{"compound": "LaNi2BiAs", "space_group": "P4/nmm", "system": "(100) surface, 8.8 Å film", "method": "r2SCAN", "remark": "doubtful: the cells may differ in a second way, such as a distortion that only some of them made, so their differences needn't come from the stated change", "surface energy per unit area [J m-2]": 0.80}